At the r²SCAN+rVV10 level, tetragonal HgSe4Y5 in #87 shows an interband contribution to ε_2 at 0.5 eV of 27, an interband contribution to ε_2 at 0.75 eV of 29, an interband contribution to ε_2 at 1 eV of 25, an interband contribution to ε_2 at 1.25 eV of 22, an interband contribution to ε_2 at 1.5 eV of 17 and an interband contribution to ε_2 at 2 eV of 10.

According to DFT-r2SCAN, cubic Li3Tl in #225 has an interband contribution to ε_2 at 0.5 eV of 31, an interband contribution to ε_2 at 0.75 eV of 31, an interband contribution to ε_2 at 1 eV of 18, an interband contribution to ε_2 at 1.25 eV of 6.9, an interband contribution to ε_2 at 1.5 eV of 3.7 and an interband contribution to ε_2 at 2 eV of 1.6.

According to DFT-r2SCAN, NbVMo3 in Cmcm has an interband contribution to ε_2 at 3 eV of 20 and an interband contribution to ε_2 at 5 eV of 17.

According to DFT-r2SCAN, tetragonal As4Cu3La2Rh in #115 has an interband contribution to ε_2 at 0.5 eV of 60, an interband contribution to ε_2 at 0.75 eV of 37, an interband contribution to ε_2 at 1 eV of 20, an interband contribution to ε_2 at 1.25 eV of 18, an interband contribution to ε_2 at 1.5 eV of 16 and an interband contribution to ε_2 at 2 eV of 17.

At the DFT-r2SCAN level, HfZr2Ni4Si4 in Immm shows an interband contribution to ε_2 at 0.5 eV of 53, an interband contribution to ε_2 at 0.75 eV of 34, an interband contribution to ε_2 at 1 eV of 30, an interband contribution to ε_2 at 1.25 eV of 29, an interband contribution to ε_2 at 1.5 eV of 28 and an interband contribution to ε_2 at 2 eV of 20.

At the DFT-r2SCAN level, hexagonal PdPtTc6 in #187 shows an interband contribution to ε_2 at 0.5 eV of 51, an interband contribution to ε_2 at 0.75 eV of 56, an interband contribution to ε_2 at 1 eV of 59, an interband contribution to ε_2 at 1.25 eV of 40, an interband contribution to ε_2 at 1.5 eV of 44 and an interband contribution to ε_2 at 2 eV of 49.

At the r²SCAN+rVV10 level, simple cubic Sb shows an interband contribution to ε_2 at 0.5 eV of 47, an interband contribution to ε_2 at 0.75 eV of 23, an interband contribution to ε_2 at 1 eV of 35, an interband contribution to ε_2 at 1.25 eV of 62, an interband contribution to ε_2 at 1.5 eV of 23 and an interband contribution to ε_2 at 2 eV of 7.4.

At the DFT-r2SCAN level, monoclinic GeNi3P in #8 shows an interband contribution to ε_2 at 3 eV of 12 and an interband contribution to ε_2 at 5 eV of 11.